{"formula": "C10F4N4S4", "sg": "#14", "xc": "PET-MAD-S 1.6+D3(BJ) (machine-learned potential)", "cell volume (Z = 2) [Å³]": 634.8}
{"formula": "tetragonal Mn2Sb", "xc": "AM05", "cell volume (Z = 2) [Å³]": 89.64, "volume per atom [Å³]": 14.94}
{"formula": "KZrF5", "sg": "Immm", "xc": "r2SCAN+D3(BJ)-ATM", "cell volume [Å³]": 279.8, "number of atoms in the cell": 14}
{"formula": "CaIn2Pb", "sg": "#123", "xc": "DFT (r2SCAN)", "cell volume [Å³]": 108.4, "number of formula units Z": 1}
{"formula": "HfS4Sn", "sg": "#10", "xc": "HSE06+D3", "cell volume (6 atoms) [Å³]": 130.1}
{"formula": "Sn3As4", "sg": "P63/m", "xc": "DFT (LDA)", "cell volume [Å³]": 428.2, "number of formula units Z": 2, "volume per atom [Å³]": 30.59}
{"formula": "GaLaS5Sr2", "sg": "#2", "xc": "DFT (r2SCAN)", "cell volume [Å³]": 463.1, "number of formula units Z": 2}
{"formula": "InN4Sc3", "sg": "#221", "xc": "MACE-MPA-0 (machine-learned potential)", "cell volume [Å³]": 94.53, "number of formula units Z": 1}
{"formula": "KLiZnS2", "sg": "I-4m2", "xc": "DFT-PBEsol", "cell volume [Å³]": 198.2, "number of formula units Z": 2}
{"formula": "Ag2Br8Pb3", "sg": "#12", "xc": "r2SCAN+rVV10", "cell volume (Z = 2) [Å³]": 852.0}
{"formula": "LiLu15MoO40Ti7", "sg": "#1", "xc": "DFT (r2SCAN)", "cell volume [Å³]": 888.3, "number of formula units Z": 1}
{"formula": "Rb3Cr3TeS5", "sg": "Cm", "xc": "PET-OMat-S (machine-learned potential)", "cell volume [Å³]": 563.0, "number of atoms in the cell": 24}
{"formula": "MgCu2CoO4", "sg": "Pm", "xc": "SevenNet-l3i5 (machine-learned potential)", "cell volume (8 atoms) [Å³]": 95.68, "volume per atom [Å³]": 11.96}
{"formula": "MoO3Sr", "sg": "#11", "xc": "r2SCAN+U", "cell volume [Å³]": 256.8, "number of formula units Z": 4}
{"formula": "InPbGaF6", "sg": "P312", "xc": "DFT (r2SCAN)", "cell volume [Å³]": 163.6, "number of formula units Z": 1}
{"formula": "HfSi4Ta2Zr", "sg": "#6", "xc": "DFT (LDA)", "cell volume [Å³]": 124.8, "number of formula units Z": 1}
{"formula": "O5RhV2", "sg": "#63", "xc": "PBE+U", "cell volume [Å³]": 383.4, "number of atoms in the cell": 32}
{"formula": "rock-salt TiN", "sg": "Fm-3m", "xc": "DFT (LDA)", "cell volume (8 atoms) [Å³]": 73.28}
{"formula": "CsPb3", "sg": "#225", "xc": "DFT (r2SCAN)", "cell volume [Å³]": 1572, "number of atoms in the cell": 32, "volume per atom [Å³]": 49.13}
{"formula": "B6NbTi2", "sg": "#191", "xc": "DFT (r2SCAN)", "cell volume [Å³]": 78.84, "number of atoms in the cell": 9}
{"formula": "Co9Fe", "sg": "#38", "xc": "DFT-PBE", "cell volume (Z = 2) [Å³]": 219.1}
{"formula": "Nd2O12Te3", "sg": "#164", "xc": "hybrid DFT (HSE06)", "cell volume [Å³]": 279.3, "number of atoms in the cell": 17}
{"formula": "B2 YRh", "sg": "Pm-3m", "xc": "r2SCAN+D3", "cell volume [Å³]": 39.20, "number of formula units Z": 1}
{"formula": "O6Si2Ti", "sg": "#5", "xc": "DFT-PBE", "cell volume [Å³]": 276.0, "number of atoms in the cell": 18}
{"formula": "Re2SSe3", "sg": "#156", "xc": "DFT (LDA)", "cell volume [Å³]": 108.8, "number of atoms in the cell": 6, "volume per atom [Å³]": 18.13}
{"formula": "Ti2CN", "sg": "P4/mmm", "xc": "DFT (r2SCAN)", "cell volume (Z = 1) [Å³]": 39.11, "volume per atom [Å³]": 9.776}
{"formula": "Al6NbRh4Ta", "sg": "#139", "xc": "optB86b-vdW", "cell volume [Å³]": 346.3, "number of formula units Z": 2}
{"formula": "Co3Fe4", "sg": "#166", "xc": "DFT (r2SCAN)", "cell volume (hexagonal axes, 21 atoms) [Å³]": 239.2}
{"formula": "InP2Se6Tl", "sg": "#2", "xc": "DFT (LDA)", "cell volume (20 atoms) [Å³]": 493.6}
{"formula": "Ir2VW", "sg": "#123", "xc": "optB86b-vdW", "cell volume [Å³]": 57.43, "number of atoms in the cell": 4}
{"formula": "LaPRu", "sg": "#194", "xc": "DFT (r2SCAN)", "cell volume [Å³]": 123.9, "number of atoms in the cell": 6}
{"formula": "AuSn4Sb5", "sg": "Fmmm", "xc": "DFT-PBEsol", "cell volume [Å³]": 1081, "number of formula units Z": 4, "volume per atom [Å³]": 27.02}